Calculated properties

K2AgIn3Se6 in C2/c was studied in PBE, where its unit-cell volume equals 3055 Å³ and its number of formula units Z equals 8.

Ba1 Ni1 Si1 in P4/nmm, No. 129 was studied in SevenNet-l3i5 (machine-learned potential), where its volume of the conventional unit cell equals 167.3 Å³, its number of atoms in the cell equals 6 and its volume per atom equals 27.88 Å³.

Ga1 Na1 O4 Pb1 in I-4, No. 82 was studied in PBEsol, where its unit-cell volume (Z = 2) equals 232.9 Å³.

Within PBEsol, Ni3CoB4 in Pm is found to have a unit cell volume (Z = 1) of 62.30 Å³.

Ir11 W7 Zn2 in Pmm2, No. 25 was studied in PBE, where its conventional cell volume (20 atoms) equals 298.2 Å³.

La1 Ni1 Pt1 Sn2 in P4/nmm, No. 129 was studied in r2SCAN, where its unit-cell volume equals 213.4 Å³ and its number of atoms in the cell equals 10.

B2 Sn1 Zr2 in R-3m, No. 166 was studied in r2SCAN, where its volume of the conventional unit cell (hexagonal axes) equals 228.3 Å³ and its number of formula units Z equals 3.

Within r2SCAN, Ca1 O5 Zn4 in P3m1, No. 156 is found to have a unit cell volume of 257.0 Å³ and a number of atoms in the cell of 20.

Within PBEsol, As1 Ga2 N1 in Cm, No. 8 is found to have a cell volume (Z = 6) of 391.9 Å³.

Bi1 Cu1 O12 Sr3 Ti3 in Cc, No. 9 was studied in r2SCAN, where its conventional cell volume (Z = 4) equals 956.0 Å³ and its volume per atom equals 11.95 Å³.

α-dysprosium(III) sulfide was studied in revPBE+D3, where its unit cell volume (20 atoms) equals 411.4 Å³.

Within Stillinger-Weber (force field), Cd2ZnTe3 in Imm2 is found to have a unit cell volume of 384.0 Å³, a number of atoms in the cell of 12 and a volume per atom of 32.00 Å³.

Within r²SCAN+D3(BJ), Hf2SnS2Se4 in P3m1 is found to have a volume of the unit cell (Z = 1) of 220.7 Å³.

C6 Si5 Zr1 in P3m1, No. 156 was studied in SevenNet-0 (machine-learned potential), where its unit cell volume (12 atoms) equals 136.5 Å³ and its volume per atom equals 11.38 Å³.

O5 Sb1 Ta1 in Pm, No. 6 was studied in MACE-MPA-0 (machine-learned potential) (remark: doubtful), where its volume of the unit cell (7 atoms) equals 99.66 Å³.

Co1 Pt3 in R-3m, No. 166 was studied in r2SCAN, where its cell volume V (hexagonal axes, 12 atoms) equals 173.2 Å³ and its volume per atom equals 14.43 Å³.

Within HSE06+D3, indium(I) bromide in Cmcm, No. 63 is found to have a conventional cell volume (Z = 4) of 245.3 Å³ and a volume per atom of 30.66 Å³.

Bi2 Mg1 Ni2 Ti1 in I-42d, No. 122 was studied in r2SCAN, where its unit cell volume equals 455.3 Å³, its number of atoms in the cell equals 24 and its volume per atom equals 18.97 Å³.

Ba4 Ce1 O6 in R-3c, No. 167 was studied in r²SCAN+rVV10, where its cell volume (hexagonal axes, 66 atoms) equals 1257 Å³ and its volume per atom equals 19.04 Å³.

Within r2SCAN, SnSi3O8 in P1 is found to have a volume of the conventional unit cell of 226.3 Å³, a number of formula units Z of 1 and a volume per atom of 18.85 Å³.

Within SevenNet-l3i5 (machine-learned potential), Al3N2Sb in P3m1 (remark: doubtful: it relaxed to a cell whose proportions differ from the given one's by over 8%) is found to have a volume of the conventional unit cell of 180.8 Å³ and a number of atoms in the cell of 12.

Within r²SCAN+rVV10, ordered Mg₀.₅Zn₀.₅SnAs₂ in I-4, No. 82 is found to have a cell volume of 418.4 Å³ and a number of atoms in the cell of 16.

Within r2SCAN, I5 Ni3 Te1 in P31m, No. 157 is found to have a unit-cell volume of 274.6 Å³ and a number of atoms in the cell of 9.

Within rVV10, Au1 Hf1 in P4/nmm, No. 129 is found to have a unit cell volume (4 atoms) of 80.04 Å³.

NbRuIrCu in Pmmm was studied in PET-OMAD-S (machine-learned potential), where its cell volume V equals 55.74 Å³, its number of atoms in the cell equals 4 and its volume per atom equals 13.93 Å³.

Within PBE+D3(BJ), Al2 As1 B2 N3 in R3m, No. 160 is found to have a cell volume V (hexagonal axes) of 243.8 Å³ and a number of formula units Z of 3.

Within MACE-MPA-0 (machine-learned potential), Hf3 Ni1 Si4 in Pm, No. 6 is found to have a unit cell volume of 128.8 Å³ and a number of atoms in the cell of 8.

wurtzite cadmium oxide was studied in PBEsol, where its unit cell volume equals 65.17 Å³ and its number of atoms in the cell equals 4.

Within rev-vdW-DF2, tungsten thiotetrabromide in P-1, No. 2 is found to have a unit cell volume (12 atoms) of 344.2 Å³ and a volume per atom of 28.68 Å³.

O2 Pb1 Ti1 in P4/mmm, No. 123 was studied in r²SCAN+U+rVV10, where its conventional cell volume (Z = 1) equals 61.12 Å³ and its volume per atom equals 15.28 Å³.

Sr₂PtCmO₆ in P2₁/c, No. 14 was studied in r2SCAN, where its cell volume (20 atoms) equals 282.2 Å³.

Within PBEsol, Ba8Ca in I4/mmm is found to have a volume of the conventional unit cell of 1017 Å³, a number of atoms in the cell of 18 and a volume per atom of 56.47 Å³.